Computed values

calcium tellurate (CaTeO4) (space group Pbcn), n-type carriers
functional: r2SCAN with spin–orbit coupling
S (900 K, doping 1e+18 cm⁻³): -568 μV K⁻¹
S (900 K, doping 1e+19 cm⁻³): -372 μV K⁻¹
S (900 K, doping 1e+20 cm⁻³): -185 μV K⁻¹
S (900 K, doping 1e+21 cm⁻³): -55 μV K⁻¹

Ga2AgCa3 (space group P4/mmm)
functional: DFT (PBEsol)
atomic volume: 23.7 Å3/atom

MgBeGe2As4 (space group I-42m)
functional: PET-OMAD-S (machine-learned potential)
lowest optical-branch frequency at the BZ center (negative for an imaginary mode): 72.62 cm⁻¹

CsLiPuCl5 (space group C2/c)
functional: r2SCAN+U
avg. Bader vol. (Cs): 39.4 Å3
avg. Bader vol. (Li): 3.9 Å3
avg. Bader vol. (Pu): 20.5 Å3
avg. Bader vol. (Cl): 37.3 Å3

AgCu3Y2Ge4 (space group P-4m2)
functional: r2SCAN meta-GGA
bare Drude plasma energy: 4.52 eV
unscreened plasma energy (minimum over polarisation directions): 4.08 eV
lowest-energy plasmon: 15.04 eV
−Re(ε)/Im(ε) at a wavelength of 633 nm: 0.08
percentage of solar radiation absorbed by an opaque slab: 41 %
light transmittance τ_v of a 10 nm layer: 25 %

Mg3P2O8 (space group Cmce), +2% biaxial strain in the (001) plane, other dimensions held
functional: HSE06 hybrid DFT
theoretical minimum direct band gap: 7.088 eV

1L-arsenene/Td-WTe2
functional: r2SCAN+rVV10 with HSE06 band edges
remark: this method failed a lab check: a barrier's change between two contacts, against spectra
Schottky barrier Φ_n: 1.18 eV
Schottky barrier Φ_p: 0.929 eV

Zn3MnFe8O16 (space group R3m)
functional: r2SCAN+U
incompressibility: 181 GPa

HfLi2Sr2Se5 (space group C2/m), under biaxial strain of -1.5% in the (001) plane
functional: DFT (PBEsol)
strain energy: 3.229 meV per atom
⟨σ_∥⟩ (tension positive): -1.480 GPa

Au2RbPSe4 (space group I222), +2.25% (001) biaxial strain, out-of-plane dimension fixed
functional: r2SCAN+SOC
direction-averaged hole mass m_h (harmonic mean): 0.904 m_0
strain energy: 4.798 meV per atom
⟨σ_∥⟩ (tension positive): 1.093 GPa

ordered CaIn0.75Al0.25 (space group P4/mmm)
functional: r2SCAN meta-GGA
R at λ = 450 nm: 60 %
R at λ = 550 nm: 54 %
R at λ = 633 nm: 66 %
R at λ = 650 nm: 66 %

InTi4CN2 (space group P-6m2)
functional: r2SCAN meta-GGA
heat of formation: -1.30 eV/atom

Er4Ni13C4 (space group Cmmm)
functional: r2SCAN meta-GGA
incompressibility: 177 GPa

Sn9Y2Ca (space group P4/mmm)
functional: r2SCAN meta-GGA
color coordinate L*: 90
a* value: 0.00
colour coordinate b*: 3
C*_ab: 3

ordered Mn2CoSn0.5Si0.5 (space group P-4m2)
functional: DFT (PBEsol)
remark: doubtful
average DOS within approximately ±0.4 eV of the Fermi level: 0.814 states/eV per atom
maximum site-projected spin moment: 3.005 Bohr magnetons

Cu3SrGe4O12 (space group Im-3), under biaxial strain of +1% in the (001) plane
functional: r2SCAN meta-GGA
theoretical density: 6.480 g cm⁻³
avg. NN distance r_NN: 1.963 Å
minimum first-shell distance around Sr: 2.592 Å
longest Sr–neighbour distance in the first coordination sphere: 2.614 Å
(001) out-of-plane strain: -0.616 %